r2SCAN+rVV10 gives Ca$_2$Se$_3$Y [P$\bar{3}$m1] a heat of formation of -2.23 eV/atom.